- monoclinic ordered W0.2Mo0.8 (space group #12): r2SCAN reflectance at 450 nm 60 %, reflectance at 550 nm 58 %, reflectance at 633 nm 59 %, reflectance at 650 nm 58 %
- orthorhombic Y2GaS (space group #63): r2SCAN mean Bader effective charge QB of Y 1.63 e, mean Bader effective charge QB of Ga -1.58 e, mean Bader effective charge QB of S -1.68 e